Computed values

Task: estimate the PBE+U result for tetragonal Cs2Co2Zn4O7 [P42/mnm].
Answer: magnetic moment 0.00 μB per formula unit

Task: estimate the HSE06 hybrid DFT result for tetragonal PbFe2S4 [I4/m].
Answer: net moment 0.00 μB/formula unit

Q: What does r2SCAN meta-GGA give for orthorhombic CePtZn [Pnma] (remark: the magnetic order is undecided)?
A: The magnetic moment is 1.0 μB/formula unit.

Q: What does SCAN give for cubic CuSbF6 [Fm-3m]?
A: The net magnetic moment is 0.10 μB per formula unit.

Task: estimate the r2SCAN meta-GGA result for orthorhombic La2GdSbO7 [Imma].
Answer: total magnetic moment 0.00 μB/formula unit

Task: estimate the r2SCANh result for delafossite LuAgO2 [R-3m].
Answer: total magnetic moment per formula unit 0.00 μB

Q: What does r2SCAN+rVV10 give for Fr2CoS2 [Ibam]?
A: The M_tot per f.u. is 0.00 Bohr magnetons.

Task: estimate the r2SCAN meta-GGA result for ReTeS [F-43m].
Answer: magnetic moment 0.00 μB/formula unit

Task: estimate the r2SCAN+U result for tetragonal WMo2O6 [P42/mnm].
Answer: net moment 0.00 μB/formula unit

Task: estimate the DFT (PBEsol) result for tetragonal Co5Ni4 [I4/mmm].
Answer: magnetic moment 10.5 μB per formula unit

Q: What does r2SCAN+rVV10 give for monoclinic Cs3Pb2US6 [C2/m]?
A: The M_tot per f.u. is 1.00 Bohr magnetons.

Task: estimate the revTPSS result for tetragonal Fe2CoPt [P4mm] (remark: another spin order may be lower).
Answer: total magnetic moment per formula unit 7.70 μB

Task: estimate the r2SCAN+rVV10 result for orthorhombic LaIrS3 [Pnma].
Answer: magnetic moment 0.00 μB per formula unit

Task: estimate the r2SCAN meta-GGA result for monoclinic Th4B2C5 [C2/m].
Answer: total magnetic moment 0.00 μB/formula unit

Task: estimate the DFT (PBE) result for trigonal K2SnAs2S6 [P-3].
Answer: total magnetic moment 0.00 μB/formula unit

Task: estimate the r2SCAN+rVV10 result for Ca2H2Br [P-3m1].
Answer: net magnetisation 0.55 μB per formula unit